At the HSE06 level, lithium hydrogen fluoride (space group R-3m) shows a computed E_g (direct) of 10.72 eV and a computed E_g^SOC of 10.66 eV.

According to HSE06, Bi2GaSe4Cl (space group C2/m) has a computed VBM–CBM gap of 1.51 eV.

According to r2SCAN, SrSn2 (space group R-3m) has a modulus of rigidity of 27.5 GPa, a Young modulus of 66.4 GPa, a Poisson coefficient of 0.21, a ρ_calc of 5.20 g/cm3, an incompressibility K of 38.1 GPa and a universal anisotropy factor A_U of 0.12.

At the r2SCAN+rVV10 level, CoC4H2O4·3H2O (space group Cc) (remark: the magnetic order is undecided) shows a highest magnetic moment on any atom of 2.59 μB, a μ_0M_s of 0.20 T and an energy gain of the FM state over the most stable alternative spin configuration of 0.0 meV per magnetic atom.

At the r2SCAN+SOC level, holes in the valence band of 1T-hafnium(IV) sulfide (remark: The undoped crystal's own electrons and holes change the coefficient by 10 μV/K or more up to 10¹⁸ per cm³ at 900 K, and the second set's often at heavier doping and lower temperature too. Those values hang on the gap, and on giving electrons and holes the same relaxation time. r2SCAN usually makes a gap too narrow. HSE06 gives these bands a gap of 1.84 eV) shows a 300 K Seebeck coefficient when doped to 1e+18 carriers per cubic centimeter of 581 μV K⁻¹, a 300 K Seebeck coefficient when doped to 1e+19 carriers per cubic centimeter of 382 μV K⁻¹, a 300 K Seebeck coefficient when doped to 1e+20 carriers per cubic centimeter of 184 μV K⁻¹ and a 300 K Seebeck coefficient when doped to 1e+21 carriers per cubic centimeter of 47 μV K⁻¹.

According to r2SCAN, Sr2Ru2Ga2C (space group C2/m) has an absorptive part of the interband relative permittivity at 3 eV of 9.6 and an absorptive part of the interband relative permittivity at 5 eV of 5.1.

According to r2SCAN+rVV10, C10H13NO4 (space group P-1) has a ΔE_hull of 187 meV/atom, a crystal binding energy relative to isolated atoms of 4.76 eV atom⁻¹ and a ρ_calc of 1.46 g/cm3.

According to r2SCAN+rVV10, SiO2(100) (I-42d)/CdSe(110) (F-43m) has a shortest distance across the interface of 1.83 Å.

At the r2SCAN+rVV10 level, LuRb6S4 (space group P6_3mc) shows a mean atoms-in-molecules (AIM) basin volume for Rb of 32.7 Å³, a mean atoms-in-molecules (AIM) basin volume for Lu of 16.0 Å³ and a mean atoms-in-molecules (AIM) basin volume for S of 42.3 Å³.

According to r2SCAN+rVV10 shifted to the HSE06 gap, AgSb2 (space group P2_1/c) has a computed optical absorption onset relative to E_g of 0.25 eV, an optical absorption edge at 10 μm⁻¹ (direct transitions only) of 1.30 eV, an α_dir(589 nm) of 45 per μm and a photovoltaic efficiency limit of a 0.5 μm film from direct optical transitions of 21.4 %.

According to LDA, VNaSi2O6 pyroxene has a formation energy from the elements of -2.84 eV atom⁻¹.

At the r2SCAN+rVV10 level, Ge7P16Se7 (space group Pm) shows an average volume per atom of 22.0 Å3/atom.

According to r2SCAN, a (010)-oriented Ir5Y2B4 surface (space group Fmmm) (top layer Y2Ir, then 2 B) has a vacuum work function of 4.27 eV.

At the HSE06 level, Na2ErWO8P (space group Ibca) (remark: 4f levels left out) shows a computed VBM–CBM gap of 6.48 eV.

At the r2SCAN level, PuLi2Cs2O4 (space group C2/m) shows a ΔE_hull of 0.0 meV/atom, a crystal binding energy relative to isolated atoms of 4.43 eV atom⁻¹, a ρ_calc of 6.57 g/cm3 and an energy of formation including the spin-orbit interaction of -2.320 eV atom⁻¹.

According to r2SCAN+U, layered lithium cobalt dioxide has a valence-band hole effective mass within the ab plane of 3.3 m₀ and an effective mass of holes in the c direction of 3.9 m₀.